First-principles data

When tetragonal Fe3CoRh12 [P4/mmm] is calculated with DFT-r2SCAN, the saturation magnetization is 0.44 T and the P(E_F) is -5 %.

When hexagonal Ti2RhPtAl2 [P-6m2] is calculated with DFT-r2SCAN, the saturation magnetization is 0.040 T and the P(E_F) is 22 %.